With DFT-HSE06, we obtain for MgAgGaSe₂S [P1] a volume of the unit cell of 293.2 Å³ and a number of formula units Z of 2.
With PET-OMat-S (machine-learned potential), we obtain for Ni₃PdPt₄Bi₈ [P3̄m1] a unit cell volume of 354.4 Å³ and a number of formula units Z of 1.
With MACE-MPA-0 (machine-learned potential), we obtain for Ba3SrO4 [Cmmm] a volume of the conventional unit cell of 332.3 Å³ and a number of formula units Z of 2.
Calculations on Hg₄Mg₃Se₂Te₅ [R3m] with PBE0+SOC yield a unit cell volume (hexagonal axes) of 1364 Å³ and a number of formula units Z of 3.